Calculated properties

CaBeB (P-6m2) | PBE | conventional cell volume (Z = 1): 44.46 Å³
hexagonal Ca5ZnPb3 intermetallic (P63/mcm, hexagonal) | PET-OMAD-S (machine-learned potential) | conventional cell volume: 517.6 Å³ | number of atoms in the cell: 18
Li2MnNbO4 (Imma) | MACE-MPA-0 (machine-learned potential) | unit-cell volume (Z = 4): 337.1 Å³ | volume per atom: 10.53 Å³
tetragonal magnesium nickel phosphide (MgNi2P2) (I4/mmm, tetragonal) | PBEsol | unit cell volume (10 atoms): 130.3 Å³
monoclinic hafnium niobium molybdenum nitride (HfNb2MoN4) (P2/m, monoclinic) | PET-OMat-S (machine-learned potential) | unit-cell volume (Z = 1): 88.72 Å³ | volume per atom: 11.09 Å³
trigonal Al2BN3 (P3m1, trigonal) | PBEsol | volume of the unit cell: 107.9 Å³ | number of atoms in the cell: 12 | volume per atom: 8.995 Å³
wurtz-stannite Li2CdGeO4 | r2SCAN | unit cell volume: 186.4 Å³ | number of formula units Z: 2 | volume per atom: 11.65 Å³
orthorhombic silver zinc oxide (Ag2ZnO2) (Ibam, orthorhombic) | PBEsol | cell volume V (20 atoms): 344.6 Å³
PbGeS2 (Pmc21) | r²SCAN+rVV10 | unit cell volume: 185.0 Å³ | number of atoms in the cell: 8
monoclinic silver gold bromide (Ag3AuBr6) (P2/m, monoclinic) | HSEsol | volume of the conventional unit cell: 273.9 Å³ | number of atoms in the cell: 10 | volume per atom: 27.39 Å³
orthorhombic CeNi4Al intermetallic (Cmmm, orthorhombic) | r2SCAN | unit cell volume (12 atoms): 168.5 Å³
trigonal TiSiC2 (P3m1, trigonal) | PBEsol | cell volume V (4 atoms): 46.00 Å³
cubic ZrN | PET-OMAD-S (machine-learned potential) | volume of the conventional unit cell (Z = 4): 94.22 Å³ | volume per atom: 11.78 Å³
orthorhombic TiCuGaAl intermetallic (Pmmm, orthorhombic) | r2SCAN | volume of the conventional unit cell: 57.31 Å³ | number of formula units Z: 1
SrCu2Au10 (Fmmm) | r2SCAN | unit cell volume: 950.0 Å³ | number of atoms in the cell: 52
tetragonal potassium silver cadmium arsenide (K2AgCd3As3) (P4/nmm, tetragonal) | r2SCAN | unit cell volume (18 atoms): 463.5 Å³
tetragonal VPt6Pd intermetallic (P4/mmm, tetragonal) | HSE12s | unit cell volume: 117.2 Å³ | number of formula units Z: 1
Mn3CoIn4 (P4/mmm) | MACE-MPA-0 (machine-learned potential) | unit-cell volume (8 atoms): 137.4 Å³
Nd4O4BrCl3 (P4mm) | PBE | volume of the unit cell (12 atoms): 234.0 Å³ | volume per atom: 19.50 Å³
monoclinic neodymium scandium hafnium nitride (Nd2Sc13Hf15N30) (C2/m, monoclinic) | r2SCAN | cell volume V: 1417 Å³ | number of formula units Z: 2
tetragonal RuPt2AuAl2 intermetallic (P-4m2, tetragonal) | PET-MAD-S 1.6 (machine-learned potential) | conventional cell volume: 106.2 Å³ | number of atoms in the cell: 6
cubic gold zinc germanide (AuZnGe) (F-43m, cubic) | r2SCAN | unit cell volume (Z = 4): 224.4 Å³
monoclinic InAlAsSb (Pm, monoclinic) | PBEsol | unit cell volume: 228.4 Å³ | number of atoms in the cell: 8 | volume per atom: 28.56 Å³
tetragonal ZrAgSn intermetallic (I4mm, tetragonal) | r²SCAN+D3(BJ)-ATM | unit cell volume: 124.7 Å³ | number of atoms in the cell: 6
orthorhombic Al2TaO5F (Pmn21, orthorhombic) | r²SCAN+D4 | unit cell volume (18 atoms): 178.2 Å³
monoclinic W2Se3Te (Cm, monoclinic) | r²SCAN+D3(BJ) | unit cell volume (12 atoms): 262.7 Å³
hexagonal Hf2Co3Al intermetallic (P63/mmc, hexagonal) | r2SCAN | unit cell volume (12 atoms): 166.3 Å³ | volume per atom: 13.86 Å³
cubic Ti (Im-3m, cubic) | PBEsol | unit-cell volume (2 atoms): 33.02 Å³ | volume per atom: 16.51 Å³
trigonal La4Au2Ag3 intermetallic (P-3m1, trigonal) | PET-OMAD-S (machine-learned potential) | unit cell volume: 223.3 Å³ | number of formula units Z: 1
tetragonal LaSiAl3 (I4mm, tetragonal) | PBEsol | cell volume V: 197.5 Å³ | number of formula units Z: 2
monoclinic scandium tin selenide (Sc2SnSe5) (C2/c, monoclinic) | r²SCAN+rVV10 | unit cell volume (Z = 4): 805.4 Å³
triclinic C6H10N4O (P-1, triclinic) | rVV10 | unit cell volume: 415.6 Å³ | number of atoms in the cell: 42 | volume per atom: 9.896 Å³